First-principles data

Task: estimate the DFT-r2SCAN result for Ti2VC2 (space group Cmcm).
Answer: unit-cell volume 214.8 Å³ and number of atoms in the cell 20